Calculated properties

r2SCAN+rVV10 gives cubic Si(100) on top of orthorhombic SiS₂(010), fit 2 a work of interfacial separation of 0.258 J/m2, a closest atomic contact across the interface of 2.65 Å and an interface dipole of 0.541 eV. r²SCAN gives Pb2(C2O4)Cl2 [C2/m] a principal EFG component Vzz at the Pb site of -15.3 ×10²¹ V/m², an asymmetry parameter η of the Pb EFG tensor of 0.46, a principal EFG component Vzz at the C site of 3.79 ×10²¹ V/m², an asymmetry parameter η of the C EFG tensor of 0.30, a principal EFG component Vzz at the O site of -12.1 ×10²¹ V/m² and an asymmetry parameter η of the O EFG tensor of 0.55. r²SCAN predicts that Sc4AsP2Te [Cmmm] has a mean density of states in a window of roughly ±0.2 eV centred on EF of 0.258 states/eV per atom. r²SCAN predicts that ZrTiGa₂ [P4/mmm, tetragonal] has a ρ × λ (worst axis) of 17.0 ×10⁻¹⁶ Ω m². r2SCAN shifted to the HSE06 gap predicts that NaLiCu2Cl4 [I-42m] has a real part of the refractive index at 589 nm with the electric field perpendicular to c of 1.78 and a refractive index for 589 nm light polarised parallel to the c-axis of 1.73. r²SCAN predicts that BaMgAg₃ [P6₃/mmc, hexagonal] has a mass density of 6.25 g cm⁻³. r²SCAN gives CaAl₂O(BO₃)₂ [R32, rhombohedral] a bulk modulus divided by modulus of rigidity of 2.91, a longitudinal elastic wave velocity (vl) of 7.82 km s⁻¹, a transverse elastic wave velocity vt of 3.80 km s⁻¹, an average sound velocity of 4.27 km s⁻¹, a ΘD of 539 K and a minimum lattice thermal conductivity of 1.5 W m-1 K-1. r2SCAN+rVV10 gives Cs₃AgPo [P6₃/m, hexagonal] an Ag 4d partial density of states at the Fermi level per eV per Ag atom of 0.006 and a Po 6p partial density of states at the Fermi level per eV per Po atom of 0.10. r2SCAN+rVV10 gives Sb₃Te [Cmcm, orthorhombic] an unscreened plasma frequency of 7.01 eV, a vF,rms of 11.1 ×10⁵ m/s, a ρλ of 12.3 ×10⁻¹⁶ Ω m², a lowest Drude plasma frequency of 5.93 eV, an ωp,max of 8.73 eV and a ρλ product along the best axis of 9.13 ×10⁻¹⁶ Ω m². As measured, LaTaON2 (perovskite) has an optical gap of 2.0 eV (powder, 298 K, diffuse reflectance onset). r2SCANh gives LaTaON₂ [Pna2₁, orthorhombic] a calculated energy band gap of 2.27 eV. r²SCAN predicts that Mn₄Tl₃As₄ [I4/mmm, tetragonal] has a largest atomic magnetic moment of 3.84 Bohr magnetons, a magnetization of 0.00 T, an abs(P(EF)) of 0.00 % and a magnetic energy difference ΔE = E_other − EFM (lowest-energy other order) of -275 meV per magnetic atom. r2SCAN+rVV10 gives Fm-3m SrO(100) on Pnma GeS(100), fit 3 a work of interfacial separation of 0.658 J/m2, a closest atomic contact across the interface of 1.86 Å and an interface dipole of -1.70 eV.